DFT results

optB88-vdW run on KTl2InBr4 (space group P2/m), -1.6% biaxial strain in the (100) plane finished: calculated smallest direct gap = 1.891 eV
r²SCAN run on Rb3Cu8Se6 (space group C2/m) finished: plasma frequency = 1.48 eV, rms Fermi velocity = 2.34 ×10⁵ m/s, resistivity times mean free path = 55.1 ×10⁻¹⁶ Ω m², lowest plasma frequency = 0.45 eV, highest plasma frequency = 2.14 eV, resistivity times mean free path along best axis = 28.9 ×10⁻¹⁶ Ω m²
r²SCAN+rVV10 run on RbSnGeCl5 (space group No. 15) finished: field gradient Vzz (Ge) = -6.01 ×10²¹ V/m², field gradient's asymmetry (Ge) = 0.29, quadrupole coupling size (Ge) = 28.5 MHz, highest NQR line (Ge) = 4.72 MHz
r²SCAN+rVV10 run on BaGaAlTe4 (space group No. 125) finished: electron density of states mass = 0.28 m_e, effective density of conduction states at 300 K = 3.6e+18 per cm³, distance to the next conduction band = 1.59 eV, hole mass = 0.80 m_e, hole density of states mass = 2.8 m_e, effective density of valence states at 300 K = 1.2e+20 per cm³
r²SCAN run on Sc2Rh5SiB2 (space group P4/mbm) finished: plasma energy = 3.2 eV, root mean square Fermi speed = 0.52 ×10⁶ m/s, coupling weighted logarithmic mean phonon energy = 17 meV, coupling weighted root mean square phonon energy = 25 meV, lambda times mean square phonon energy = 170 meV², phonon energy below which half of lambda lies = 14 meV
r²SCAN shifted to the HSE06 gap run on FrCuH4 (space group No. 12) finished: onset of direct absorption at 1 per μm = 2.85 eV, calculated onset above band gap = 0.13 eV, onset of direct absorption at 10 per μm = 4.27 eV, direct absorption at 589 nm = 0.00 per μm, efficiency of an ideal solar cell 0.5 μm thick by direct absorption = 5.6 %
r²SCAN+rVV10 run on C11H15NO7S2V (space group No. 2) finished: volume = 9.9 Å³/atom
r²SCAN+rVV10 run on NaAt·2H2O (space group No. 2) finished: energy of formation = -1.12 eV/atom